DFT results

## glassy O-Zr-Si (16.7 at.% Zr and 16.7 at.% Si, balance O), hydrogen replacing oxygen (H_O), site average
DFT-HSE06 results
remark: this method failed its lab check; a learned potential made the glass; only 1 of 6 sites gave a value
effective on-site correlation energy U at charge 0: -0.77 eV

## amorphous WO3, H on O's site, mean over sites
DFT-HSE06 results
remark: this method failed its lab check; a learned potential made the glass; only 1 of 6 sites gave a value
effective on-site correlation energy U at charge 0: 0.40 eV